Cu₅AgP [P4/mmm]; r2SCAN meta-GGA; volume 13.2 Å³ per atom